Computed values

- Pt₂CoSc in P4/mmm: hybrid DFT (HSE06) (remark: other calculations of this phase find no net moment) magnetic moment 1.99 μB/formula unit